Computed values

EAM (force field) gives tetragonal Ni1 Pt3 in P4/nmm, no. 129 a volume of the unit cell (Z = 2) of 110.6 Å³. MACE-MPA-0+D3(BJ) (machine-learned potential) gives rhombohedral Cd2 O6 Si1 Sn1 in R3, no. 146 a unit cell volume (hexagonal axes) of 355.6 Å³ and a number of formula units Z of 3. r2SCAN+U gives Na23Tb3Mn10O36 in P1 a unit cell volume (Z = 1) of 778.3 Å³. PET-OMat-S+D3(BJ) (machine-learned potential) gives monoclinic As1 Cl1 Te1 in C2/m, no. 12 a conventional cell volume of 316.1 Å³ and a number of formula units Z of 4. r2SCAN+D3(BJ) gives trigonal Al1 I1 Y1 in P-3m1, no. 164 a volume of the conventional unit cell of 178.9 Å³, a number of atoms in the cell of 6 and a volume per atom of 29.82 Å³. OFR2 predicts that tetragonal La3 Mg1 Y2 in P4/mmm, no. 123 has a cell volume V of 198.3 Å³ and a number of formula units Z of 1. r2SCAN meta-GGA predicts that monoclinic C1 Li2 O7 P1 Tl1 in P21/m, no. 11 has a volume of the unit cell of 290.6 Å³, a number of atoms in the cell of 24 and a volume per atom of 12.11 Å³. r2SCAN meta-GGA predicts that tetragonal Ni1 Pt2 V1 in I4/mmm, no. 139 has a volume of the unit cell (Z = 2) of 108.0 Å³. r2SCAN meta-GGA gives diamond cubic Si in Fd-3m a volume of the conventional unit cell (8 atoms) of 161.0 Å³. revTPSS predicts that La2O3 in R-3c has a cell volume (hexagonal axes) of 526.0 Å³ and a number of formula units Z of 6. SevenNet-0 (machine-learned potential) gives cubic Hf1 O6 Pb2 Zr1 in Fm-3m, no. 225 a conventional cell volume (40 atoms) of 585.3 Å³. GGA-PBEsol gives rhombohedral Al5 Ga1 N6 in R3, no. 146 a unit-cell volume (hexagonal axes, Z = 3) of 382.0 Å³. r2SCAN meta-GGA gives monoclinic In2 K2 O6 Sn1 in C2/m, no. 12 a unit-cell volume of 340.8 Å³, a number of atoms in the cell of 22 and a volume per atom of 15.49 Å³. vdW-DF2 predicts that C49 ZrSi2 has a cell volume V (Z = 4) of 218.1 Å³. rev-vdW-DF2 gives trigonal Br2 P1 Y2 in P-3m1, no. 164 a unit cell volume (Z = 1) of 133.5 Å³. GGA-PBEsol predicts that rhombohedral C1 Nb2 O1 in R-3m, no. 166 has a volume of the unit cell (hexagonal axes, Z = 3) of 134.6 Å³ and a volume per atom of 11.21 Å³. r2SCAN+rVV10 predicts that trigonal Sc2 Sn2 Te5 in P-3m1, no. 164 has a unit cell volume of 279.5 Å³ and a number of atoms in the cell of 9. DFT-LDA gives trigonal Ga2 In1 N3 in P3m1, no. 156 a conventional cell volume of 150.3 Å³ and a number of atoms in the cell of 12. r2SCAN meta-GGA gives monoclinic Ge1 Si1 Ti1 Zr1 in Pm, no. 6 a volume of the conventional unit cell (8 atoms) of 134.4 Å³. GGA-PBEsol gives monoclinic Co1 Fe5 Hf4 Mn2 in C2/m, no. 12 a unit cell volume of 323.6 Å³, a number of formula units Z of 2 and a volume per atom of 13.49 Å³. PW91 gives hcp Sc a unit cell volume of 48.89 Å³ and a number of atoms in the cell of 2. SevenNet-l3i5 (machine-learned potential) predicts that tetragonal Cl4 K2 Se1 in I4/mmm, no. 139 has a unit cell volume (Z = 2) of 444.3 Å³. LDA+U gives Sr2PbTiO6 in I4/m a cell volume (20 atoms) of 259.4 Å³. r2SCAN+rVV10 gives monoclinic Gd1 S3 Tl3 in P21/m, no. 11 a cell volume V (Z = 2) of 403.2 Å³. r2SCAN meta-GGA predicts that triclinic B1 Ce3 O3 S3 in P-1, no. 2 has a unit cell volume of 371.4 Å³ and a number of formula units Z of 2. r2SCAN meta-GGA gives tetragonal Ge1 Na2 S4 Zn1 in I-4, no. 82 a unit cell volume of 363.8 Å³ and a number of atoms in the cell of 16. r2SCAN meta-GGA predicts that orthorhombic Ga8 Pd2 Pt3 in Cmmm, no. 65 has a cell volume V of 430.0 Å³ and a number of atoms in the cell of 26. r2SCAN meta-GGA gives Si2CSn in Pmm2 a cell volume (8 atoms) of 139.5 Å³ and a volume per atom of 17.44 Å³. DFT-LDA gives monoclinic Ge1 Se8 Sn3 in P2/m, no. 10 a unit-cell volume of 285.0 Å³, a number of formula units Z of 1 and a volume per atom of 23.75 Å³. r2SCAN meta-GGA predicts that monoclinic In1 Nb2 O6 in C2/m, no. 12 has a volume of the unit cell (Z = 2) of 243.5 Å³. r2SCAN meta-GGA predicts that rhombohedral Hf1 La1 N2 in R-3m, no. 166 has a volume of the unit cell (hexagonal axes, 12 atoms) of 171.5 Å³ and a volume per atom of 14.29 Å³. PET-MAD-S 1.6 (machine-learned potential) gives AuIn2 in Fm-3m a unit cell volume of 284.1 Å³ and a number of formula units Z of 4.